First-principles data

BaAg₂IrF₈ (P2/m, #10)
functional: DFT (r2SCAN)
mean electron effective mass: 32.00 electron masses

Na₂Mn₂CrO₆ (C2, #5)
functional: r2SCAN+U
mean electron effective mass: 6.00 electron masses

Ca₃SiO₄Br₂ (P1̄, #2)
functional: DFT (r2SCAN)
mean electron effective mass: 0.42 electron masses

C₇H₅Cl₂N₃ (P1̄, #2)
functional: r2SCAN+rVV10
mean electron effective mass: 8.20 electron masses